monoclinic SeOF$_{2}$ (P2$_{1}$/m) by HSE06+D3 -> unit cell volume 136.8 Å³, number of formula units Z 2, volume per atom 17.10 Å³